DFT results

Task: estimate the HSE06 hybrid DFT result for K2SeCl8 (#12).
Answer: computed smallest direct band-gap energy E_g,dir 2.87 eV and computed band gap including spin-orbit coupling 2.79 eV